Computed values

tetragonal Ni2Dy5Sb (I4/mcm) was studied in DFT-r2SCAN, where its plasma frequency equals 2.07 eV, its root-mean-square Fermi velocity equals 2.24 ×10⁵ m/s, its interconnect figure of merit ρλ equals 28.2 ×10⁻¹⁶ Ω m², its lowest plasma frequency ωp equals 2.03 eV, its plasma frequency along the direction where it is highest equals 2.15 eV and its ρλ along the most favorable axis equals 27.5 ×10⁻¹⁶ Ω m².
Within r2SCAN+rVV10, the (30-1) facet of monoclinic Zn2TeSe (Cm) (top layer Zn, then Zn3Te2Se2, from the bulk band edges) is found to have an E_vac − E_VBM of 5.49 eV.
Within HSE06+SOC, holes in orthorhombic CuAgS (Cmcm) is found to have a S (900 K, doping 1e+18 cm⁻³) of 588 uV/K, a S (900 K, doping 1e+19 cm⁻³) of 428 uV/K, a S (900 K, doping 1e+20 cm⁻³) of 244 uV/K and a S (900 K, doping 1e+21 cm⁻³) of 116 uV/K.
Within r2SCAN+SOC, electrons in ZnGeN2 (P21/c) is found to have a S (300 K, doping 1e+18 cm⁻³) of -291 uV/K, a S (300 K, doping 1e+19 cm⁻³) of -119 uV/K and a S (300 K, doping 1e+20 cm⁻³) of -31 uV/K.
Within r2SCAN+rVV10, the (20-1) surface of HfZr4O (C2/c) is found to have a surface formation energy of 2.07 J m-2.
Within DFT-r2SCAN, orthorhombic NiCoSc (Imma) is found to have a perceptual lightness L* of 83, a CIELAB a* of -1, a CIELAB b* of 6 and a C*ab of 7.
C8H12N2O4S2Zn (P21) was studied in r2SCAN+rVV10, where its electron effective mass at 6° from c* equals 5.4 m_e, its effective electron mass in the b direction equals 9.5 m_e and its me* (6° from [100]) equals 10 m_e.
Within DFT-r2SCAN, the (111) facet of cubic Zr (Fm-3m) is found to have a surface formation energy of 1.64 J m-2. Experimentally, Zr (α (hcp), P63/mmc) has a mean surface energy of 1.9 J/m².
Within DFT-r2SCAN, Nd2Co3Al9 (Cmcm) is found to have a second-order elastic constant C44 of 83.1 GPa, a second-order elastic constant C55 of 90.5 GPa and a second-order elastic constant C66 of 71.7 GPa.
monoclinic Pm4N2S3 (C2/m) was studied in DFT-r2SCAN, where its CBM effective mass equals 1.10 m_e.
orthorhombic SiO2 (Imma) was studied in DFT-r2SCAN, where its 3p orbital population per Si atom (occupied states) equals 0.9, its barycentre of the filled part of the Si 3p band referenced to the valence band edge Ev equals -4.78 eV, its 2p orbital population per O atom (occupied states) equals 5.2 and its barycentre of the filled part of the O 2p band referenced to the valence band edge Ev equals -2.89 eV.
Within DFT-PBEsol, monoclinic AcSr2NaTe4 (P2/m) is found to have a CBM effective mass of 0.37 m_e.